{"compound": "monoclinic copper(II) metaphosphate", "space_group": "#15", "method": "DFT (r2SCAN)", "rms displacement along one axis at 298 K (Cu) [Å]": 0.091, "rms displacement along one axis at 298 K (P) [Å]": 0.082, "rms displacement along one axis at 298 K (O) [Å]": 0.116}
{"compound": "tetragonal BaYCuFeO5", "space_group": "#99", "method": "r2SCAN+U", "rms displacement along one axis at 298 K (Ba) [Å]": 0.084, "rms displacement along one axis at 298 K (Y) [Å]": 0.069, "rms displacement along one axis at 298 K (Cu) [Å]": 0.071, "rms displacement along one axis at 298 K (Fe) [Å]": 0.065, "rms displacement along one axis at 298 K (O) [Å]": 0.085}
{"compound": "AlSe", "space_group": "P63/mmc", "method": "r2SCAN+rVV10", "rms displacement along one axis at 298 K (Al) [Å]": 0.116, "rms displacement along one axis at 298 K (Se) [Å]": 0.114}
{"compound": "tetragonal Ca4BiAsO", "space_group": "#107", "method": "DFT (r2SCAN)", "rms displacement along one axis at 298 K (Ca) [Å]": 0.105, "rms displacement along one axis at 298 K (Bi) [Å]": 0.090, "rms displacement along one axis at 298 K (As) [Å]": 0.094, "rms displacement along one axis at 298 K (O) [Å]": 0.090}
{"compound": "cubic Mn15O20Br6", "space_group": "#225", "method": "r2SCAN+U", "rms displacement along one axis at 298 K (Mn) [Å]": 0.070, "rms displacement along one axis at 298 K (O) [Å]": 0.077, "rms displacement along one axis at 298 K (Br) [Å]": 0.095}
{"compound": "rhombohedral CaGeF6", "space_group": "#148", "method": "DFT (r2SCAN)", "rms displacement along one axis at 298 K (Ca) [Å]": 0.112, "rms displacement along one axis at 298 K (Ge) [Å]": 0.100, "rms displacement along one axis at 298 K (F) [Å]": 0.147}
{"compound": "tetragonal BaNd2ZnS5", "space_group": "#140", "method": "DFT (r2SCAN)", "rms displacement along one axis at 298 K (Ba) [Å]": 0.109, "rms displacement along one axis at 298 K (Nd) [Å]": 0.086, "rms displacement along one axis at 298 K (Zn) [Å]": 0.095, "rms displacement along one axis at 298 K (S) [Å]": 0.102}
{"compound": "tetragonal Pt4SeS3", "space_group": "#115", "method": "DFT (r2SCAN)", "rms displacement along one axis at 298 K (Pt) [Å]": 0.072, "rms displacement along one axis at 298 K (Se) [Å]": 0.069, "rms displacement along one axis at 298 K (S) [Å]": 0.069}
{"compound": "rhombohedral Y6WO12", "space_group": "#148", "method": "DFT (r2SCAN)", "rms displacement along one axis at 298 K (Y) [Å]": 0.067, "rms displacement along one axis at 298 K (W) [Å]": 0.056, "rms displacement along one axis at 298 K (O) [Å]": 0.079}
{"compound": "orthorhombic BaY2MgO5", "space_group": "#71", "method": "DFT (r2SCAN)", "rms displacement along one axis at 298 K (Ba) [Å]": 0.091, "rms displacement along one axis at 298 K (Y) [Å]": 0.062, "rms displacement along one axis at 298 K (Mg) [Å]": 0.078, "rms displacement along one axis at 298 K (O) [Å]": 0.085}
{"compound": "monoclinic CuVO(SeO3)2", "space_group": "#14", "method": "r2SCAN+rVV10", "rms displacement along one axis at 298 K (Cu) [Å]": 0.103, "rms displacement along one axis at 298 K (V) [Å]": 0.083, "rms displacement along one axis at 298 K (Se) [Å]": 0.085, "rms displacement along one axis at 298 K (O) [Å]": 0.106}
{"compound": "AgBi5Te8", "space_group": "F-43m", "method": "r2SCAN+rVV10", "rms displacement along one axis at 298 K (Ag) [Å]": 0.182, "rms displacement along one axis at 298 K (Bi) [Å]": 0.174, "rms displacement along one axis at 298 K (Te) [Å]": 0.167}
{"compound": "Mg(VO)2(PO4)2", "space_group": "C2/m", "method": "r2SCAN+U", "rms displacement along one axis at 298 K (Mg) [Å]": 0.087, "rms displacement along one axis at 298 K (V) [Å]": 0.069, "rms displacement along one axis at 298 K (P) [Å]": 0.065, "rms displacement along one axis at 298 K (O) [Å]": 0.090}
{"compound": "half-Heusler TbPtSb", "method": "DFT (r2SCAN)", "rms displacement along one axis at 298 K (Tb) [Å]": 0.071, "rms displacement along one axis at 298 K (Pt) [Å]": 0.082, "rms displacement along one axis at 298 K (Sb) [Å]": 0.071}
{"compound": "orthorhombic Mn2Ir", "space_group": "#63", "method": "DFT (r2SCAN)", "rms displacement along one axis at 298 K (Mn) [Å]": 0.067, "rms displacement along one axis at 298 K (Ir) [Å]": 0.061}
{"compound": "monoclinic Mg3MnO2(BO3)2", "space_group": "#12", "method": "r2SCAN+U", "rms displacement along one axis at 298 K (Mg) [Å]": 0.071, "rms displacement along one axis at 298 K (Mn) [Å]": 0.054, "rms displacement along one axis at 298 K (B) [Å]": 0.064, "rms displacement along one axis at 298 K (O) [Å]": 0.070}
{"compound": "hexagonal Ni2SbTe2", "space_group": "#194", "method": "r2SCAN+rVV10", "rms displacement along one axis at 298 K (Ni) [Å]": 0.089, "rms displacement along one axis at 298 K (Sb) [Å]": 0.085, "rms displacement along one axis at 298 K (Te) [Å]": 0.090}
{"compound": "cubic ZrRu3C", "space_group": "#221", "method": "DFT (r2SCAN)", "rms displacement along one axis at 298 K (Zr) [Å]": 0.060, "rms displacement along one axis at 298 K (Ru) [Å]": 0.055, "rms displacement along one axis at 298 K (C) [Å]": 0.062}
{"compound": "hexagonal YPt2B", "space_group": "#180", "method": "DFT (r2SCAN)", "rms displacement along one axis at 298 K (Y) [Å]": 0.076, "rms displacement along one axis at 298 K (Pt) [Å]": 0.077, "rms displacement along one axis at 298 K (B) [Å]": 0.084}
{"compound": "cubic Cs3BiO3", "space_group": "#198", "method": "r2SCAN+rVV10", "rms displacement along one axis at 298 K (Cs) [Å]": 0.149, "rms displacement along one axis at 298 K (Bi) [Å]": 0.135, "rms displacement along one axis at 298 K (O) [Å]": 0.163}
{"compound": "monoclinic europium aluminum borate", "space_group": "#5", "method": "DFT (r2SCAN)", "rms displacement along one axis at 298 K (Eu) [Å]": 0.075, "rms displacement along one axis at 298 K (Al) [Å]": 0.061, "rms displacement along one axis at 298 K (B) [Å]": 0.064, "rms displacement along one axis at 298 K (O) [Å]": 0.073}
{"compound": "rhombohedral lanthanum lutetium oxide", "space_group": "#148", "method": "DFT (r2SCAN)", "rms displacement along one axis at 298 K (La) [Å]": 0.082, "rms displacement along one axis at 298 K (Lu) [Å]": 0.070, "rms displacement along one axis at 298 K (O) [Å]": 0.092}
{"compound": "monoclinic Sr2Ni2ZrS5", "space_group": "#12", "method": "DFT (r2SCAN)", "rms displacement along one axis at 298 K (Sr) [Å]": 0.106, "rms displacement along one axis at 298 K (Ni) [Å]": 0.098, "rms displacement along one axis at 298 K (Zr) [Å]": 0.091, "rms displacement along one axis at 298 K (S) [Å]": 0.091}
{"compound": "NaGaGe2O6", "space_group": "C2/c", "method": "DFT (r2SCAN)", "rms displacement along one axis at 298 K (Na) [Å]": 0.114, "rms displacement along one axis at 298 K (Ga) [Å]": 0.069, "rms displacement along one axis at 298 K (Ge) [Å]": 0.067, "rms displacement along one axis at 298 K (O) [Å]": 0.089}
{"compound": "BiCuNiS3", "space_group": "P212121", "method": "DFT (r2SCAN)", "rms displacement along one axis at 298 K (Bi) [Å]": 0.110, "rms displacement along one axis at 298 K (Cu) [Å]": 0.118, "rms displacement along one axis at 298 K (Ni) [Å]": 0.094, "rms displacement along one axis at 298 K (S) [Å]": 0.098}
{"compound": "Sr3YIrO6", "space_group": "R-3c", "method": "DFT (r2SCAN)", "rms displacement along one axis at 298 K (Sr) [Å]": 0.075, "rms displacement along one axis at 298 K (Y) [Å]": 0.064, "rms displacement along one axis at 298 K (Ir) [Å]": 0.055, "rms displacement along one axis at 298 K (O) [Å]": 0.082}
{"compound": "orthorhombic ZnSbF7", "space_group": "#74", "method": "DFT (r2SCAN)", "rms displacement along one axis at 298 K (Zn) [Å]": 0.123, "rms displacement along one axis at 298 K (Sb) [Å]": 0.134, "rms displacement along one axis at 298 K (F) [Å]": 0.179}
{"compound": "vivianite (Fe3(PO4)2·8H2O)", "method": "r2SCAN+U+rVV10", "rms displacement along one axis at 298 K (Fe) [Å]": 0.091, "rms displacement along one axis at 298 K (H) [Å]": 0.172, "rms displacement along one axis at 298 K (P) [Å]": 0.081, "rms displacement along one axis at 298 K (O) [Å]": 0.110}
{"compound": "hexagonal Ba3(BO3)P", "space_group": "#194", "method": "DFT (r2SCAN)", "rms displacement along one axis at 298 K (Ba) [Å]": 0.106, "rms displacement along one axis at 298 K (B) [Å]": 0.088, "rms displacement along one axis at 298 K (P) [Å]": 0.111, "rms displacement along one axis at 298 K (O) [Å]": 0.106}
{"compound": "Ba4AgAuO6", "space_group": "Cmcm", "method": "DFT (r2SCAN)", "rms displacement along one axis at 298 K (Ag) [Å]": 0.089, "rms displacement along one axis at 298 K (Ba) [Å]": 0.091, "rms displacement along one axis at 298 K (Au) [Å]": 0.075, "rms displacement along one axis at 298 K (O) [Å]": 0.105}
{"compound": "orthorhombic SrGeOSe2", "space_group": "#19", "method": "DFT (r2SCAN)", "rms displacement along one axis at 298 K (Sr) [Å]": 0.133, "rms displacement along one axis at 298 K (Ge) [Å]": 0.100, "rms displacement along one axis at 298 K (O) [Å]": 0.112, "rms displacement along one axis at 298 K (Se) [Å]": 0.127}
{"compound": "tetragonal Sr2TcO4", "space_group": "#139", "method": "DFT (r2SCAN)", "rms displacement along one axis at 298 K (Sr) [Å]": 0.081, "rms displacement along one axis at 298 K (Tc) [Å]": 0.053, "rms displacement along one axis at 298 K (O) [Å]": 0.092}